{"compound": "hexagonal Ta3Sn2C2", "space_group": "P63/mmc", "method": "r²SCAN", "magnetic moment per formula unit [μB]": 0.00}
{"compound": "monoclinic KAuTe2", "space_group": "C2/m", "method": "r2SCAN+rVV10", "total magnetic moment [μB/formula unit]": 0.00}
{"compound": "MgHg2MnTe4", "space_group": "P-4m2", "method": "HISS", "remark": "another spin order may be lower", "total spin moment [μB per formula unit]": 5.00}
{"compound": "CsRbO", "space_group": "Imma", "method": "r²SCAN", "total magnetic moment [μB/formula unit]": 0.00}
{"compound": "orthorhombic Hg2CdSeS2", "space_group": "Cmc21", "method": "r2SCAN+rVV10", "net magnetic moment per formula unit [μB]": 0.00}
{"compound": "hexagonal TiMoB4", "space_group": "P6/mmm", "method": "r²SCAN", "magnetic moment [μB per formula unit]": 0.00}
{"compound": "Sr3PN", "space_group": "Pm-3m", "method": "r2SCAN+rVV10", "total magnetic moment per formula unit [μB]": 0.00}
{"compound": "tetragonal Mo2NiB2H", "space_group": "P4/mbm", "method": "r²SCAN", "magnetic moment [μB/formula unit]": 0.00}
{"compound": "α-GeS", "method": "rev-vdW-DF2", "magnetic moment [μB/formula unit]": 0.00}
{"compound": "orthorhombic YCuS2", "space_group": "Pnma", "method": "r²SCAN", "net magnetic moment per formula unit [μB]": 0.00}
{"compound": "monoclinic Ni2Fe3F10", "space_group": "C2/m", "method": "r2SCAN+U", "magnetic moment [μB/formula unit]": 0.00}
{"compound": "monoclinic Ni2Cr2O7", "space_group": "C2/m", "method": "r2SCAN+U", "net magnetic moment per formula unit [μB]": 2.00}